## AgSe$_{2}$O$_{5}$ (C2/c, no. 15)
vdW-DF2 results
cell volume V (32 atoms): 536.6 Å³

## Sr2TiMoO6 (P21/c)
r2SCAN+U results
cell volume V: 248.0 Å³
number of formula units Z: 2

## TiCo$_{5}$ intermetallic (Cmmm, no. 65)
DFT (PBEsol) results
cell volume V (Z = 2): 131.2 Å³

## LuNiZnIn intermetallic (F$\bar{4}$3m, no. 216)
DFT (PBEsol) results
cell volume V (Z = 4): 269.7 Å³

## SnCuYS3 (P21/m, monoclinic)
HSE06 hybrid DFT results
cell volume V (Z = 2): 265.4 Å³

## TaPd$_{6}$Al intermetallic (P4/mmm, no. 123)
EAM (force field) results
cell volume V: 123.6 Å³
number of formula units Z: 1
volume per atom: 15.45 Å³

## GdY$_{2}$Sc$_{3}$O$_{6}$(O$_{2}$)$_{3}$ (Cm, no. 8)
r2SCAN meta-GGA results
cell volume V (Z = 2): 425.9 Å³

## KLa$_{9}$Si$_{6}$O$_{26}$ (P3, no. 143)
r2SCAN meta-GGA results
cell volume V: 594.3 Å³
number of atoms in the cell: 42